First-principles data

Task: estimate the r2SCAN meta-GGA result for KTeO3 in Ima2.
Answer: volume of the unit cell 618.8 Å³, number of atoms in the cell 40 and volume per atom 15.47 Å³

Q: What does r2SCAN meta-GGA give for the Hf-Pd-Ag compound HfPd$_9$Ag$_2$ in P4/mmm?
A: The volume of the unit cell (12 atoms) is 187.2 Å³.

Task: estimate the r2SCAN+D3(BJ)-ATM result for In3Ga3Sb2AsP3 in Cm.
Answer: volume of the unit cell (24 atoms) 617.4 Å³ and volume per atom 25.73 Å³

Q: What does PET-MAD-S 1.6 (machine-learned potential) give for the Zr-Re compound ZrRe$_2$ in P6$_3$/mmc?
A: The volume of the unit cell (Z = 4) is 210.1 Å³ and the volume per atom is 17.51 Å³.

Task: estimate the OFR2 result for Cu3Au-type SnNi$_3$.
Answer: volume of the unit cell 49.79 Å³, number of atoms in the cell 4 and volume per atom 12.45 Å³

Q: What does r2SCAN meta-GGA give for the In-Ga compound In$_3$Ga in Cmmm?
A: The volume of the unit cell is 194.0 Å³, the number of formula units Z is 2 and the volume per atom is 24.25 Å³.

Task: estimate the PET-MAD-S 1.6 (machine-learned potential) result for Pb2SnSSe2 in P3m1.
Answer: volume of the unit cell 167.8 Å³ and number of atoms in the cell 6

Task: estimate the r2SCAN meta-GGA result for copper zinc germanide (Cu$_8$ZnGe$_2$) in Immm.
Answer: volume of the unit cell (Z = 2) 281.8 Å³